First-principles data

* CoRu8 (I4/mmm): MACE-MPA-0 (machine-learned potential) cell volume V 246.6 Å³, number of formula units Z 2
* OsTeSe (Pmn21): PBEsol cell volume V (Z = 2) 122.8 Å³, volume per atom 20.47 Å³
* BaCo2Zn2B (P4/mmm): r2SCAN cell volume V (6 atoms) 98.82 Å³
* Sc5GaN6 (C2/m): PET-MAD-S 1.6+D3(BJ) (machine-learned potential) cell volume V (Z = 2) 260.8 Å³
* Co (Fm-3m): LDA cell volume V (4 atoms) 40.05 Å³
* C38H34N6O2 (P-1): r²SCAN+rVV10 cell volume V 768.0 Å³, number of atoms in the cell 80
* K3Tl3H4F2 (C2): PBEsol cell volume V (Z = 2) 498.5 Å³
* SrNiGe (Pnma): r2SCAN cell volume V 270.5 Å³, number of atoms in the cell 12
* Hf2GeSiO8 (I-4): PBEsol cell volume V 237.6 Å³, number of formula units Z 2, volume per atom 9.901 Å³
* Sn3As4 (P63/m): LDA cell volume V (Z = 2) 427.8 Å³
* B2NP (P-6m2): GFN1-xTB (tight binding) (remark: doubtful: it relaxed to a cell whose proportions differ from the given one's by over 8%) cell volume V (Z = 1) 46.95 Å³
* InGaAlP3 (Cc): PBEsol cell volume V (24 atoms) 523.9 Å³
* SiSn (P63mc): PET-OMat-S (machine-learned potential) cell volume V 112.0 Å³, number of formula units Z 2, volume per atom 28.00 Å³
* Janus SnSSe (P3m1): PBE+D3(BJ) cell volume V 72.10 Å³, number of atoms in the cell 3
* NbRuCo4 (F-43m): PBEsol cell volume V (24 atoms) 285.0 Å³
* Ag2InSn (Amm2): PBEsol cell volume V 166.9 Å³, number of atoms in the cell 8, volume per atom 20.86 Å³
* Rb2SnClBr5 (I4mm): vdW-DF cell volume V 665.3 Å³, number of formula units Z 2, volume per atom 36.96 Å³
* Zn4OsN4 (P-43m): PBEsol cell volume V 112.6 Å³, number of formula units Z 1, volume per atom 12.52 Å³
* CaCuIn5 (P4/mmm): PBEsol cell volume V 160.9 Å³, number of atoms in the cell 7, volume per atom 22.98 Å³
* Y2BiC2 (I4/mmm): MACE-MPA-0 (machine-learned potential) cell volume V 206.9 Å³, number of formula units Z 2
* Mg3Cd8SnTe12 (P1): HSEsol cell volume V (24 atoms) 827.0 Å³
* Mg4Se3S (R3m): r²SCAN+rVV10 cell volume V (hexagonal axes) 602.9 Å³, number of formula units Z 3
* RbHTeO3 (P-1): r2SCAN cell volume V (Z = 2) 205.6 Å³
* RbBaAs (P63/mmc): PBEsol cell volume V (Z = 2) 200.3 Å³